r2SCAN+rVV10 predicts that 1L-PbI₂/1L-PtSSe has a binding energy of 10.62 meV/Å², a spacing of 3.684 Å and an interface dipole of -0.064 eV.

r2SCAN+rVV10 predicts that 1L-SnSe₂/1L-PtSe₂ has a binding energy of 13.8 meV/Å², a spacing of 3.44 Å and an interface dipole of -0.0532 eV.

r2SCAN+rVV10 predicts that CH on TiNBr (remark: unreliable, as it has next to no gap) has a binding energy of 12.3 meV/Å², a spacing of 2.76 Å and an interface dipole of -0.626 eV.

r2SCAN+rVV10 gives MoSe2 on HfS3 a binding energy of 17.6 meV/Å², a spacing of 3.44 Å and an interface dipole of 0.0273 eV.

r2SCAN+rVV10 gives 1L-GeS/1L-PtSSe a binding energy of 17.81 meV/Å², a spacing of 3.272 Å and an interface dipole of -0.054 eV.

r2SCAN+rVV10 predicts that 1L-GaS/1L-WSi₂N₄ has a binding energy of 16.69 meV/Å², a spacing of 3.358 Å and an interface dipole of 0.082 eV.

r2SCAN+rVV10 predicts that 1L-MoO₃/1L-HfNBr (remark: unreliable, as it has next to no gap) has a binding energy of 9.76 meV/Å² and a spacing of 3.05 Å.

r2SCAN+rVV10 predicts that 1L-YOI/1L-W₀.₇₅Mo₀.₂₅Te₂ has a binding energy of 13.3 meV/Å², a spacing of 3.88 Å and an interface dipole of -0.0786 eV.

r2SCAN+rVV10 gives BiTeBr on MoSSe a binding energy of 12.7 meV/Å², a spacing of 3.46 Å and an interface dipole of 0.0259 eV.

r2SCAN+rVV10 gives 1L-WTe₂/1L-PdSe₂ a binding energy of 16.3 meV/Å², a spacing of 3.51 Å and an interface dipole of -0.140 eV.

r2SCAN+rVV10 predicts that 1L-arsenene/1L-SnSe has a binding energy of 19.51 meV/Å², a spacing of 3.294 Å and an interface dipole of 0.049 eV.

r2SCAN+rVV10 gives 1L-Sb₂Te₃/1L-SiH a binding energy of 8.73 meV/Å², a spacing of 2.87 Å and an interface dipole of 0.0262 eV.

r2SCAN+rVV10 gives 1L-PtTeSe/1L-PdS₂ a binding energy of 16.38 meV/Å², a spacing of 3.195 Å and an interface dipole of 0.152 eV.